{"formula": "orthorhombic RbTlInNbTe₄", "sg": "I222", "xc": "r2SCAN", "volume [Å³ per atom]": 38.2}
{"formula": "trigonal KAg₃Mn(CN)₆", "sg": "P312", "xc": "r2SCAN", "mean Bader basin volume (K) [Å³]": 20.7, "mean Bader basin volume (Ag) [Å³]": 24.2, "mean Bader basin volume (Mn) [Å³]": 10.0, "mean Bader basin volume (C) [Å³]": 13.5, "mean Bader basin volume (N) [Å³]": 20.6}
{"formula": "rhombohedral SiAs₂S₅", "sg": "R3̄m", "xc": "r²SCAN+rVV10", "density [g/cm³]": 3.59, "energy above competing phases [meV/atom]": 151, "cohesive energy [eV/atom]": 3.53, "states at Fermi level [per eV per atom]": 0.08}
{"formula": "YPtSb(110)/NaYS₂(101̄4) interface", "xc": "r²SCAN+rVV10", "work of separation [J/m²]": 0.900, "shortest distance across [Å]": 2.56, "interface dipole [eV]": 0.659}
{"formula": "orthorhombic PbAl₂O₅", "sg": "Cmcm", "xc": "r2SCAN", "density [g/cm³]": 6.11, "energy above competing phases [meV/atom]": 121, "cohesive energy [eV/atom]": 5.33}
{"formula": "monoclinic Rb₂NaCeBr₆", "sg": "P2₁/c", "xc": "r²SCAN+U", "energy above hull [meV/atom]": 15, "density [g/cm³]": 3.71}
{"formula": "tetragonal Na₃WO₄Cl", "sg": "P4/nmm", "xc": "r2SCAN", "electronic permittivity": 2.54, "ionic permittivity": 3.15, "refractive index": 1.59, "birefringence": 0.001, "reflectance below the gap": 0.052, "electronic polarisability [Å³ per formula unit]": 12.0}
{"formula": "HfSnS3", "sg": "Pnma", "experiment": "density 5.578 g/cm³ (orthorhombic, calculated from X-ray cell)", "xc": "r²SCAN+rVV10", "energy above hull [meV/atom]": 0.0, "cohesive energy [eV/atom]": 5.18, "density [g/cm³]": 5.52, "formation energy with spin-orbit coupling [eV/atom]": -1.298}
{"formula": "CuAuBe2", "sg": "Fm-3m", "case": "(210) surface", "xc": "r2SCAN", "work function [eV]": 4.67}
{"formula": "rhombohedral BiMnF₆", "sg": "R3̄", "case": "cell parameters taken from BiRuF₆", "xc": "HSE06", "largest spin moment on one atom [μB]": 3.755}
{"formula": "orthorhombic Pd₆Cu₂Au", "sg": "Fmmm", "xc": "r2SCAN", "computed band gap [eV]": 0.00}
{"formula": "monoclinic HfSnO₄", "sg": "P2/c", "xc": "r2SCAN", "energy of formation [eV per atom]": -2.81}
{"formula": "ScPdSb(100) covered by NiB(010)", "xc": "r²SCAN+rVV10 with HSE06 band edges", "remark": "this method failed a lab check: a barrier's change between two metals on one substrate", "electron barrier [eV]": 0.527, "hole barrier [eV]": -0.127}
{"formula": "Ba3MgRuIrO9", "sg": "P-3m1", "xc": "r2SCAN", "mean Bader basin volume (Ba) [Å³]": 21.9, "mean Bader basin volume (Mg) [Å³]": 4.6, "mean Bader basin volume (Ru) [Å³]": 9.7, "mean Bader basin volume (Ir) [Å³]": 11.0, "mean Bader basin volume (O) [Å³]": 12.7}
{"formula": "monoclinic KTlOs₂O₈", "sg": "C2/m", "xc": "r2SCAN", "volume [Å³ per atom]": 22.3}
{"formula": "monoclinic europium oxysulfate", "sg": "C2/c", "xc": "r2SCAN", "colour CIELAB (L*)": 37, "colour CIELAB (a*)": -1, "colour CIELAB (b*)": 5, "colour CIELAB (C*)": 5}
{"formula": "Ti2OF5", "sg": "P3221", "xc": "r²SCAN+U", "magnetisation [T]": 0.10}
{"formula": "monoclinic BaP₃", "sg": "C2/m", "case": "Se-for-P substitution, on the 8j site with fractional coordinates 0.08, 0.27, 0.71", "xc": "r²SCAN+rVV10 with HSE06 band edges", "emission width at 300 K (hole capture at charge 0) [eV]": 0.37}
{"formula": "Mn2Ni3Pd3", "sg": "Pmmm", "xc": "r2SCAN", "elastic constant (C11) [GPa]": 227, "elastic constant (C12) [GPa]": 133, "elastic constant (C13) [GPa]": 142, "elastic constant (C22) [GPa]": 238, "elastic constant (C23) [GPa]": 145, "elastic constant (C33) [GPa]": 232}
{"formula": "tetragonal TaNb₂Mo₅", "sg": "I4/mmm", "case": "cell parameters taken from TaW₂Mo₅", "xc": "PBEsol", "resistivity from phonons at 300 K (in the basal plane) [μΩ cm]": 4.048, "resistivity from phonons at 300 K (along c) [μΩ cm]": 4.074, "electron-phonon coupling constant λ": 0.254, "electrons' mean free path at 300 K [nm]": 18.53}
{"formula": "triclinic Mg₂Ti₂Se₅", "sg": "P1", "xc": "r²SCAN+rVV10", "remark": "the magnetic order is undecided", "net moment [μB per atom]": 0.11}
{"formula": "Ca3AgGe3", "sg": "Cmcm", "xc": "r2SCAN", "width of hyperbolic range [eV]": 0.28, "mean interband ε2 from 800 to 2500 nm": 15}
{"formula": "tetragonal LaNiRhAs₂", "sg": "P4/nmm", "xc": "HSE06", "sizes of the largest moments within atomic spheres (Rh) [μB]": 0.30}
{"formula": "monoclinic PdIrO₄", "sg": "P2/m", "xc": "r2SCAN", "density [g/cm³]": 9.41, "energy above competing phases [meV/atom]": -20, "cohesive energy [eV/atom]": 4.48, "states at Fermi level [per eV per atom]": 0.18}